{"formula": "Mg3CdSe4", "sg": "P-43m, no. 215", "xc": "r²SCAN and r²SCAN+rVV10", "high-frequency relative permittivity": 4.69, "ε_ion": 2.59, "refraction index": 2.17, "double refraction": 0.000, "optical reflectivity at photon energies below Eg": 0.136, "electronic dipole polarizability [Å³ per formula unit]": 28.0}
{"formula": "CaSnO3", "sg": "R-3c", "xc": "HSE06", "high-frequency relative permittivity": 3.71, "refraction index": 1.93, "double refraction": 0.035, "optical reflectivity at photon energies below Eg": 0.100, "electronic dipole polarizability [Å³ per formula unit]": 7.10}
{"formula": "Li5SbO5", "sg": "C2/m, no. 12", "xc": "HSE06", "high-frequency relative permittivity": 2.96, "refraction index": 1.72, "double refraction": 0.034, "optical reflectivity at photon energies below Eg": 0.070, "electronic dipole polarizability [Å³ per formula unit]": 10.0}
{"formula": "BaAl4O7", "sg": "C2/c, no. 15", "xc": "r2SCAN", "high-frequency relative permittivity": 2.72, "ε_ion": 4.73, "refraction index": 1.65, "double refraction": 0.035, "optical reflectivity at photon energies below Eg": 0.060, "electronic dipole polarizability [Å³ per formula unit]": 14.4}
{"formula": "Mg3Ga2S6", "sg": "R3, no. 146", "xc": "HSE06", "high-frequency relative permittivity": 4.26, "refraction index": 2.06, "double refraction": 0.010, "optical reflectivity at photon energies below Eg": 0.121, "electronic dipole polarizability [Å³ per formula unit]": 31.6}
{"formula": "potassium stannate trihydrate (K2Sn(OH)6)", "sg": "R-3, no. 148", "xc": "HSE06", "high-frequency relative permittivity": 2.54, "refraction index": 1.59, "double refraction": 0.026, "optical reflectivity at photon energies below Eg": 0.052, "electronic dipole polarizability [Å³ per formula unit]": 12.6}
{"formula": "Ge2TeS2", "sg": "Cc, no. 9", "xc": "r²SCAN and r²SCAN+rVV10", "high-frequency relative permittivity": 6.39, "ε_ion": 2.99, "refraction index": 2.53, "double refraction": 0.569, "optical reflectivity at photon energies below Eg": 0.188, "electronic dipole polarizability [Å³ per formula unit]": 25.0}
{"formula": "Mg6SnO8", "sg": "Fm-3m, no. 225", "xc": "r2SCAN", "high-frequency relative permittivity": 3.08, "ε_ion": 6.63, "refraction index": 1.75, "double refraction": 0.000, "optical reflectivity at photon energies below Eg": 0.075, "electronic dipole polarizability [Å³ per formula unit]": 15.2}
{"formula": "rock-salt GaN", "sg": "Fm-3m", "xc": "r2SCAN", "high-frequency relative permittivity": 7.30, "ε_ion": 45.2, "refraction index": 2.70, "double refraction": 0.000, "optical reflectivity at photon energies below Eg": 0.211, "electronic dipole polarizability [Å³ per formula unit]": 3.03, "lab value": "GaN (wurtzite, P63mc): electronic permittivity = 5.4, refractive index = 2.5"}
{"formula": "Ag3BiF7", "sg": "Cm, no. 8", "xc": "HSE06", "high-frequency relative permittivity": 5.37, "refraction index": 2.32, "double refraction": 1.490, "optical reflectivity at photon energies below Eg": 0.158, "electronic dipole polarizability [Å³ per formula unit]": 24.4}
{"formula": "CrVO3", "sg": "R-3, no. 148", "xc": "HSE06", "high-frequency relative permittivity": 5.58, "refraction index": 2.36, "double refraction": 0.059, "optical reflectivity at photon energies below Eg": 0.164, "electronic dipole polarizability [Å³ per formula unit]": 7.17}
{"formula": "Pb3Zr2TiO9", "sg": "P3m1", "xc": "r2SCAN", "high-frequency relative permittivity": 5.89, "min. optical phonon freq. (Γ point) [1/cm]": 29, "highest Γ-point phonon frequency including LO–TO splitting [1/cm]": 795}
{"formula": "Ca2Zr3O8", "sg": "C2/m, no. 12", "xc": "HSE06", "high-frequency relative permittivity": 3.52, "refraction index": 1.88, "double refraction": 0.192, "optical reflectivity at photon energies below Eg": 0.093, "electronic dipole polarizability [Å³ per formula unit]": 20.3}
{"formula": "CsAgAlF6", "sg": "Pnma, no. 62", "xc": "r²SCAN and HSE06", "remark": "has imaginary modes", "high-frequency relative permittivity": 2.46, "refraction index": 1.57, "double refraction": 0.181, "optical reflectivity at photon energies below Eg": 0.049, "electronic dipole polarizability [Å³ per formula unit]": 10.7, "maximum polar-mode LO frequency ωLO [1/cm]": 672}
{"formula": "rock-salt thallium chloride", "sg": "Fm-3m, no. 225", "xc": "r²SCAN and r²SCAN+rVV10", "high-frequency relative permittivity": 4.20, "ε_ion": 12.0, "refraction index": 2.05, "double refraction": 0.000, "optical reflectivity at photon energies below Eg": 0.118, "electronic dipole polarizability [Å³ per formula unit]": 7.93, "lab value": "TlCl (CsCl type, Pm-3m): electronic permittivity = 5.1 (infrared reflectivity oscillator fit); TlCl (cubic, Pm-3m): refractive index = 2.198 (at 750 nm)"}
{"formula": "Li2CoGeS4", "sg": "Pc, no. 7", "xc": "HSE06", "high-frequency relative permittivity": 4.70, "refraction index": 2.17, "double refraction": 0.055, "optical reflectivity at photon energies below Eg": 0.136, "electronic dipole polarizability [Å³ per formula unit]": 20.9}
{"formula": "Ba3InS4Cl", "sg": "I4/mcm, no. 140", "xc": "HSE06", "high-frequency relative permittivity": 4.59, "refraction index": 2.14, "double refraction": 0.059, "optical reflectivity at photon energies below Eg": 0.132, "electronic dipole polarizability [Å³ per formula unit]": 32.6}
{"formula": "NbVO4", "sg": "C2/m, no. 12", "xc": "r²SCAN+U and HSE06", "high-frequency relative permittivity": 4.60, "ε_ion": 11.4, "refraction index": 2.15, "double refraction": 0.084, "optical reflectivity at photon energies below Eg": 0.133, "electronic dipole polarizability [Å³ per formula unit]": 10.0}
{"formula": "BaMnPF", "sg": "P4/nmm, no. 129", "xc": "HSE06", "high-frequency relative permittivity": 5.86, "refraction index": 2.42, "double refraction": 0.529, "optical reflectivity at photon energies below Eg": 0.173, "electronic dipole polarizability [Å³ per formula unit]": 12.2}
{"formula": "Ba4Ir3TaO12", "sg": "R-3m, no. 166", "xc": "r2SCAN", "high-frequency relative permittivity": 6.95, "ε_ion": 16.8, "refraction index": 2.64, "double refraction": 0.900, "optical reflectivity at photon energies below Eg": 0.203, "electronic dipole polarizability [Å³ per formula unit]": 43.9}
{"formula": "BaCo2F6", "sg": "P-31m, no. 162", "xc": "HSE06", "high-frequency relative permittivity": 2.17, "refraction index": 1.47, "double refraction": 0.016, "optical reflectivity at photon energies below Eg": 0.037, "electronic dipole polarizability [Å³ per formula unit]": 9.49}
{"formula": "sodium trichloromercurate (NaHgCl3)", "sg": "Pnma, no. 62", "xc": "r²SCAN and r²SCAN+rVV10", "remark": "has imaginary modes", "high-frequency relative permittivity": 3.07, "refraction index": 1.75, "double refraction": 0.081, "optical reflectivity at photon energies below Eg": 0.075, "electronic dipole polarizability [Å³ per formula unit]": 12.6, "maximum polar-mode LO frequency ωLO [1/cm]": 346}
{"formula": "CaFe2F10", "sg": "Pc, no. 7", "xc": "HSE06", "high-frequency relative permittivity": 2.41, "refraction index": 1.55, "double refraction": 0.006, "optical reflectivity at photon energies below Eg": 0.047, "electronic dipole polarizability [Å³ per formula unit]": 14.3}
{"formula": "Nd(OH)3", "sg": "P63/m", "xc": "r2SCAN", "high-frequency relative permittivity": 3.16, "refraction index": 1.78, "double refraction": 0.059, "optical reflectivity at photon energies below Eg": 0.078, "electronic dipole polarizability [Å³ per formula unit]": 6.69, "maximum polar-mode LO frequency ωLO [1/cm]": 3805}
{"formula": "BaAgAsSe3", "sg": "C2/m, no. 12", "xc": "HSE06", "high-frequency relative permittivity": 7.11, "refraction index": 2.67, "double refraction": 0.254, "optical reflectivity at photon energies below Eg": 0.207, "electronic dipole polarizability [Å³ per formula unit]": 26.8}
{"formula": "PNF2", "sg": "Cmc21", "xc": "HSE06", "high-frequency relative permittivity": 2.25, "refraction index": 1.50, "double refraction": 0.216, "optical reflectivity at photon energies below Eg": 0.040, "electronic dipole polarizability [Å³ per formula unit]": 3.72, "lab value": "PNF2 (monoclinic, P21/c): refractive index = 1.463 (single crystal, greatest principal value)"}
{"formula": "Sc2(TeO3)3", "sg": "P21/c", "xc": "r2SCAN", "high-frequency relative permittivity": 4.04, "ε_ion": 9.38, "refraction index": 2.01, "double refraction": 0.074, "optical reflectivity at photon energies below Eg": 0.113, "electronic dipole polarizability [Å³ per formula unit]": 25.5}
{"formula": "DyBi2O4Br", "sg": "P4/mmm", "xc": "HSE06", "high-frequency relative permittivity": 5.13, "refraction index": 2.27, "double refraction": 0.157, "optical reflectivity at photon energies below Eg": 0.150, "electronic dipole polarizability [Å³ per formula unit]": 19.2}
{"formula": "Mg2In2Se5", "sg": "P-3m1, no. 164", "xc": "HSE06", "high-frequency relative permittivity": 6.16, "refraction index": 2.48, "double refraction": 0.059, "optical reflectivity at photon energies below Eg": 0.181, "electronic dipole polarizability [Å³ per formula unit]": 34.7}
{"formula": "Cd2InMo3Se8", "sg": "R-3m", "xc": "PBEsol+U, on the structure from r²SCAN", "high-frequency relative permittivity": 9.30}
{"formula": "rubidium triiodide (RbI3)", "sg": "Pnma, no. 62", "xc": "r²SCAN and r²SCAN+rVV10", "high-frequency relative permittivity": 4.52, "ε_ion": 3.56, "refraction index": 2.13, "double refraction": 0.634, "optical reflectivity at photon energies below Eg": 0.130, "electronic dipole polarizability [Å³ per formula unit]": 22.1}
{"formula": "Bi3TaO7", "sg": "P-1, no. 2", "xc": "r2SCAN", "high-frequency relative permittivity": 5.77, "ε_ion": 83.4, "refraction index": 2.40, "double refraction": 0.045, "optical reflectivity at photon energies below Eg": 0.170, "electronic dipole polarizability [Å³ per formula unit]": 24.1}